Computed values

AgMg2LiAs2 [I-42d] | r2SCAN+rVV10 | cell volume: 475.4 Å³ | number of formula units Z: 4
CuNi4Pt3 [I4/mmm] | PET-OMat-S (machine-learned potential) | volume of the conventional unit cell: 205.6 Å³ | number of atoms in the cell: 16
NiCuPt [F-43m] | EAM (force field) | unit cell volume: 164.5 Å³ | number of atoms in the cell: 12
SnHf4MgC2 [P-6m2] | r²SCAN | conventional cell volume: 142.3 Å³ | number of formula units Z: 1
Ni4PdPtFe2 [Pmmm] | PET-OMat-S (machine-learned potential) | cell volume V: 98.75 Å³ | number of atoms in the cell: 8 | volume per atom: 12.34 Å³
AgC6 [P6/mmm] | GFN1-xTB (tight binding) | unit cell volume (7 atoms): 93.11 Å³
YZr2Rh4Zn [R-3m] | PBEsol | unit cell volume (hexagonal axes): 401.5 Å³ | number of formula units Z: 3
YBa2O4 [I4/mmm] | PBEsol | volume of the unit cell: 251.1 Å³ | number of atoms in the cell: 14 | volume per atom: 17.93 Å³
In3AuSr [I4mm] | PBEsol | conventional cell volume (10 atoms): 257.5 Å³ | volume per atom: 25.75 Å³
MnLi4F8 [P2] | r2SCAN+U | cell volume V (13 atoms): 140.5 Å³ | volume per atom: 10.81 Å³
NaLiAg2In4S8 [C2] | PBEsol | volume of the unit cell: 772.6 Å³ | number of formula units Z: 2
Ta4TeSe7 [P3m1] | LDA | unit cell volume: 253.9 Å³ | number of formula units Z: 1 | volume per atom: 21.16 Å³
Cd2HgS3 [I-4m2] | revPBE | unit cell volume: 326.2 Å³ | number of formula units Z: 2
Sn3As2Te6 [R-3m] | r2SCAN+rVV10 | unit cell volume (hexagonal axes): 987.7 Å³ | number of formula units Z: 3
plumbous oxide [Pm-3m] | PET-OMat-S (machine-learned potential) | cell volume V (Z = 1): 33.07 Å³
mullite-type Fe4Bi2O9 | r²SCAN | volume of the unit cell (30 atoms): 406.5 Å³ | volume per atom: 13.55 Å³